Compound  Symmetry  expt.  Method  Remark  Formation enthalpy [eV atom⁻¹]
Sr6As2PCl3  C2/m  -  r²SCAN+rVV10  -  -2.0
ilmenite-type NaNbO₃  -  NaNbO3 (Pbcm): formation enthalpy -1315.9 kJ/mol, or -2.7277 eV/atom (298 K)  SevenNet-0+D3(BJ) (machine-learned potential)  -  -2.5
trigonal Ti₂WCo₉  P3̄m1  -  r2SCAN meta-GGA  -  -0.1
tetragonal Ti₅Ir  P4/mmm  -  AM05  -  -0.3
cubic MgPdSn  F4̄3m  -  r2SCAN meta-GGA  -  -0.6
Ag4SnSb  P4mm  -  MACE-MPA-0 (machine-learned potential)  -  0.0
monoclinic NbW₄PtAl₂  Pm  -  HSE06 hybrid DFT  -  -0.1
monoclinic Sc₂Se  C2/m  -  r2SCAN meta-GGA  -  -1.1
orthorhombic Ti₄PtNiAl₆  Imm2  -  r²SCAN+rVV10  -  -0.6
tetragonal BaPtTe  I4₁md  -  DFT (PBEsol)  -  -1.1
La14ScSn  P4/mmm  -  r2SCAN meta-GGA  -  -0.1
monoclinic RbBiO₂  C2/c  -  r2SCAN meta-GGA  -  -1.5
monoclinic Tl₂MgF₈  C2/m  -  r2SCAN meta-GGA  -  -2.5
tetragonal NbNi₆Cd  P4/mmm  -  PET-OMat-S (machine-learned potential)  -  -0.1
monoclinic GdBi₃Fe₄O₁₂  Pm  -  r2SCAN meta-GGA  -  -1.8
hexagonal Hf₃Zr₃AlSb₂  P6̄2m  -  r2SCAN meta-GGA  -  -0.5
orthorhombic Nb₂CoIr  Pmn2₁  -  DFT (PBEsol)  -  -0.3
monoclinic NaLa₂AgSe₄  P2/m  -  r²SCAN+rVV10  -  -1.7
Sr2AgSn  P4/mmm  -  r2SCAN meta-GGA  -  -0.5
tetragonal Na₄TlNiO₃  P4/mmm  -  r2SCAN meta-GGA  -  -1.1
monoclinic Cs₂Na₂NpTe₄  C2/m  -  r²SCAN+rVV10  -  -1.2
orthorhombic Cs₃Au₇  Cmmm  -  r2SCAN meta-GGA  -  -0.3
trigonal Zn₄Ta₂O₉  P3̄c1  -  r2SCAN meta-GGA  -  -2.3
monoclinic TlPb₂SbO₆  C2/c  -  r2SCAN meta-GGA  -  -1.2
orthorhombic YSn₂TaN₄  Pbca  -  r²SCAN+rVV10  -  -0.9
NaCeGa4S8  Fddd  -  r2SCAN meta-GGA  -  -1.2
cubic VIrGe  F4̄3m  -  r2SCAN meta-GGA  -  -0.6
monoclinic AmS₂  P2₁/m  -  DFT (PBEsol)  not the ground state  -1.5
Ba3Ag2Zn  P4/mmm  -  r2SCAN meta-GGA  -  -0.2
triclinic C₁₅H₁₅NO₄S  P1̄  -  r²SCAN+rVV10  -  -0.2
tetragonal SrAg₆Ge₂  P4/mmm  -  r2SCAN meta-GGA  -  -0.2
Au2AlSn  P21/m  -  r2SCAN meta-GGA  -  -0.2